crystal, symmetry, method, remark, result
non-crystalline As35Se45S20, -, r2SCAN+rVV10, a learned potential made the glass, density (d) 3.954 g/cm³; Young modulus 14.064 GPa; ⟨CN⟩ 2.357; bond length averaged over all bonds 2.372 Å; formation energy per atom -0.027 eV/atom
PmOI, P4/nmm, r2SCAN+rVV10, -, in-plane (ab) hole effective mass 0.67 m₀; hole effective mass along c 1.7 m₀